Calculated properties

r²SCAN predicts that BaCu(SO4)2 (space group P-1) has a unit-cell volume of 153.0 Å³ and a number of atoms in the cell of 12.
HSE06 gives AlCuSrN (space group P4/nmm) a conventional cell volume (8 atoms) of 139.1 Å³ and a volume per atom of 17.39 Å³.